Within r2SCAN, Mg3Pt2Sn in Pmc21, no. 26 is found to have an unscreened Drude plasma frequency ħω_p of 4.78 eV, a minimum unscreened plasma energy over polarizations of 4.02 eV, a ħω of the lowest plasmon of 15.24 eV, a −Re(ε)/Im(ε) at a wavelength of 633 nm of 1.0, a solar absorptance αs (opaque) of 29 % and a luminous transmittance of a 10 nm thick film of 28 %.
Within r2SCAN, Zr3NiRh2Ga3 in P-62m is found to have an unscreened Drude plasma frequency ħω_p of 3.31 eV, a minimum unscreened plasma energy over polarizations of 1.73 eV, a ħω of the lowest plasmon of 16.29 eV, a solar absorptance αs (opaque) of 44 %, a luminous transmittance of a 10 nm thick film of 17 % and a bandwidth of hyperbolic dispersion of 0.05 eV.
Within r2SCAN, BaPtCuAl in R3m, no. 160 is found to have an unscreened Drude plasma frequency ħω_p of 4.93 eV, a minimum unscreened plasma energy over polarizations of 2.54 eV, a ħω of the lowest plasmon of 9.80 eV, a −Re(ε)/Im(ε) at a wavelength of 633 nm of 0.73, a solar absorptance αs (opaque) of 40 % and a luminous transmittance of a 10 nm thick film of 48 %.
ZrTa3C4 in Pm-3m, no. 221 was studied in r2SCAN, where its unscreened Drude plasma frequency ħω_p equals 7.29 eV, its ħω of the lowest plasmon equals 22.98 eV, its −Re(ε)/Im(ε) at a wavelength of 633 nm equals 0.81, its solar absorptance αs (opaque) equals 37 %, its luminous transmittance of a 10 nm thick film equals 55 % and its average interband ε₂ between 800 and 2500 nm equals 11.
Within r2SCAN, CaMg9Rh2 in I41/amd is found to have an unscreened Drude plasma frequency ħω_p of 3.40 eV, a minimum unscreened plasma energy over polarizations of 3.21 eV, a ħω of the lowest plasmon of 10.84 eV, a −Re(ε)/Im(ε) at a wavelength of 633 nm of 0.83, a solar absorptance αs (opaque) of 26 % and a luminous transmittance of a 10 nm thick film of 29 %.
CaPd2SbH in Cmcm was studied in r2SCAN, where its unscreened Drude plasma frequency ħω_p equals 4.00 eV, its minimum unscreened plasma energy over polarizations equals 2.98 eV, its ħω of the lowest plasmon equals 13.53 eV, its solar absorptance αs (opaque) equals 54 %, its luminous transmittance of a 10 nm thick film equals 47 % and its bandwidth of hyperbolic dispersion equals 0.00 eV.
Within r2SCAN, Au4InSb in P2/c is found to have an unscreened Drude plasma frequency ħω_p of 5.04 eV, a minimum unscreened plasma energy over polarizations of 4.83 eV, a ħω of the lowest plasmon of 9.95 eV, a −Re(ε)/Im(ε) at a wavelength of 633 nm of 0.95, a solar absorptance αs (opaque) of 27 % and a luminous transmittance of a 10 nm thick film of 24 %.
Within r2SCAN, Au3Bi in Pmmn, no. 59 is found to have an unscreened Drude plasma frequency ħω_p of 5.58 eV, a minimum unscreened plasma energy over polarizations of 5.14 eV, a ħω of the lowest plasmon of 10.98 eV, a −Re(ε)/Im(ε) at a wavelength of 633 nm of 0.33, a solar absorptance αs (opaque) of 33 % and a luminous transmittance of a 10 nm thick film of 20 %.
Nb2Ga3 in Fdd2 was studied in r2SCAN, where its unscreened Drude plasma frequency ħω_p equals 3.54 eV, its minimum unscreened plasma energy over polarizations equals 3.43 eV, its ħω of the lowest plasmon equals 17.67 eV, its solar absorptance αs (opaque) equals 46 %, its luminous transmittance of a 10 nm thick film equals 25 % and its bandwidth of hyperbolic dispersion equals 0.00 eV.
LaZn3Al in Cmme, no. 67 was studied in r2SCAN, where its unscreened Drude plasma frequency ħω_p equals 4.71 eV, its minimum unscreened plasma energy over polarizations equals 4.43 eV, its ħω of the lowest plasmon equals 12.93 eV, its solar absorptance αs (opaque) equals 40 %, its luminous transmittance of a 10 nm thick film equals 23 % and its bandwidth of hyperbolic dispersion equals 0.00 eV.
Within r2SCAN, MoMn2 in Fd-3m, no. 227 is found to have an unscreened Drude plasma frequency ħω_p of 2.24 eV, a ħω of the lowest plasmon of 9.65 eV, a solar absorptance αs (opaque) of 39 %, a luminous transmittance of a 10 nm thick film of 14 % and an average interband ε₂ between 800 and 2500 nm of 49.
Within r2SCAN, BaFe3Ge2 in P63/mmc, no. 194 is found to have an unscreened Drude plasma frequency ħω_p of 3.38 eV, a minimum unscreened plasma energy over polarizations of 1.24 eV, a ħω of the lowest plasmon of 12.84 eV, a −Re(ε)/Im(ε) at a wavelength of 633 nm of 0.11, a solar absorptance αs (opaque) of 46 % and a luminous transmittance of a 10 nm thick film of 38 %.